Computed values

Q: What does PBE0 give for orthorhombic HgCdSBr in Cmmm?
A: The unit cell volume is 909.8 Å³ and the number of atoms in the cell is 32.

Task: estimate the r2SCAN meta-GGA result for monoclinic La2Ru2Cu in C2/c.
Answer: cell volume 424.2 Å³, number of atoms in the cell 20 and volume per atom 21.21 Å³

Task: estimate the r2SCAN meta-GGA result for rhombohedral Mg4HfNb3N8 in R-3m.
Answer: cell volume (hexagonal axes) 509.3 Å³ and number of formula units Z 3

Task: estimate the r²SCAN+U+rVV10 result for hexagonal RbVWBr6 in P-6m2.
Answer: unit-cell volume 605.3 Å³, number of atoms in the cell 18 and volume per atom 33.63 Å³

Task: estimate the vdW-DF-cx result for monoclinic NbPt2S6 in C2/m.
Answer: unit cell volume 339.8 Å³ and number of formula units Z 2

Q: What does r²SCAN+rVV10 give for monoclinic CoFeO3(OH) in C2/m?
A: The cell volume (Z = 4) is 224.3 Å³.

Task: estimate the r2SCAN meta-GGA result for rock-salt CaSe.
Answer: unit cell volume 209.7 Å³ and number of formula units Z 4

Q: What does DFT (PBEsol) give for Mg2Cd3ZnS6 in P2/m?
A: The unit cell volume (12 atoms) is 223.2 Å³ and the volume per atom is 18.60 Å³.

Q: What does DFT (PBEsol) give for hexagonal Be in P6_3/mmc?
A: The volume of the conventional unit cell is 15.72 Å³ and the number of atoms in the cell is 2.

Q: What does r2SCAN meta-GGA give for Ruddlesden-Popper K3Zn2F7?
A: The unit-cell volume (Z = 2) is 345.8 Å³.

Task: estimate the DFT (PBEsol) result for cubic GaAlO3 in Pm-3m.
Answer: cell volume V (5 atoms) 47.88 Å³ and volume per atom 9.576 Å³

Task: estimate the rev-vdW-DF2 result for SnBr2O3S2 in P3121.
Answer: conventional cell volume 522.5 Å³ and number of atoms in the cell 24

Task: estimate the SCAN+rVV10 result for rhombohedral K3BiF6 in R3.
Answer: volume of the unit cell (hexagonal axes) 568.7 Å³ and number of atoms in the cell 30

Task: estimate the r2SCAN meta-GGA result for rhombohedral K3SbTe3 in R3m.
Answer: unit-cell volume (hexagonal axes, Z = 3) 842.4 Å³ and volume per atom 40.11 Å³

Q: What does PET-OMAD-S (machine-learned potential) give for trigonal LiRhSe2 in P-3m1?
A: The unit cell volume (4 atoms) is 69.89 Å³.

Q: What does r²SCAN+U give for rhombohedral BiNi4O8 in R-3?
A: The cell volume (hexagonal axes, 39 atoms) is 445.0 Å³.

Task: estimate the rigid-ion Morse (force field) result for monoclinic ordered Sn0.25Si0.75O2 in P2/m.
Answer: unit-cell volume 110.2 Å³ and number of atoms in the cell 12

Q: What does HSE06 hybrid DFT give for ZnSnO3 in Amm2?
A: The unit cell volume (10 atoms) is 168.2 Å³.

Q: What does SevenNet-0 (machine-learned potential) give for orthorhombic Ir3Ni4 in Imm2?
A: The unit cell volume (Z = 2) is 176.9 Å³.

Task: estimate the MACE-MPA-0 (machine-learned potential) result for AgCu3O2 in Cmce.
Answer: cell volume V (Z = 4) 349.6 Å³

Q: What does r2SCAN meta-GGA give for tetragonal Zr4CuGa in I422?
A: The unit cell volume (Z = 2) is 235.4 Å³.

Task: estimate the rigid-ion Morse (force field) result for fluorite-type SnO2 in Fm-3m.
Answer: volume of the unit cell 130.5 Å³, number of formula units Z 4 and volume per atom 10.87 Å³

Task: estimate the PET-OMat-S (machine-learned potential) result for tetragonal MnPdNi6 in P4/mmm.
Answer: cell volume (8 atoms) 93.13 Å³ and volume per atom 11.64 Å³

Q: What does BEEF-vdW give for MoF5 in C2/c?
A: The unit cell volume is 365.1 Å³ and the number of formula units Z is 4.